DFT results

In1 O6 Rh1 Sr2 (No. 225)
functional: r²SCAN
interband ε2 (0.5 eV): 1.5
interband ε2 (0.75 eV): 0.19
interband ε2 (1 eV): 0.39
interband ε2 (1.25 eV): 2.8
interband ε2 (1.5 eV): 3.8
interband ε2 (2 eV): 2.4

cobalt pyrovanadate (Co2V2O7) (No. 14)
functional: r²SCAN+U
energy of formation: -2.01 eV per atom

Ba1 Nb4 O11(11-21) slab (No. 182)
functional: r²SCAN
surface energy: 0.85 J/m²

Zn(NO3)2·2H2O (P21/c)
functional: r²SCAN+rVV10
energy above hull: 0.0 meV/atom
cohesive energy: 3.73 eV/atom
density: 2.70 g/cm³

Ba4YCuW2O12 (P4/mmm)
functional: r²SCAN
shear modulus: 62 GPa
Young's modulus: 161 GPa

NbRh contact on BP(001)
functional: r²SCAN
interface energy: 1.04 J/m²

Au1 Pb4 Rb3 (No. 59)
functional: r²SCAN
electron density of states mass: 0.77 m_e
effective density of conduction states at 300 K: 1.7e+19 per cm³
distance to the next conduction band: 0.00 eV
hole mass: 0.57 m_e
hole density of states mass: 1.8 m_e
effective density of valence states at 300 K: 5.9e+19 per cm³

Nb2WZn (P4/mmm)
functional: r²SCAN
states at the Fermi level per eV per atom of its element (Nb 4d): 0.37
states at the Fermi level per eV per atom of its element (W 5d): 0.22
states at the Fermi level per eV per atom of its element (Zn 3d): 0.009

beta-gallium selenide (No. 194)
functional: r²SCAN+rVV10 and r²SCAN
hole Frohlich coupling: 0.539
hole polaron binding: 17 meV
hole polaron mass: 0.39 m_e
mean longitudinal polar phonon: 31 meV

Cl4 Eu1 Ra1 (No. 123)
functional: HSE06
theoretical band gap: 3.46 eV

I3 K1 O13 V2 (No. 46)
functional: r²SCAN + spin-orbit coupling
valence spin splitting: 5 meV
conduction spin splitting: 0.00 meV

Ca2 Mg1 Rh3, film, in (10-10) orientation,, approximately 10 Å thick, indexed in the ordered unit cell, with Ba on the outermost Ca sites
functional: GGA-PBEsol
work function: 2.20 eV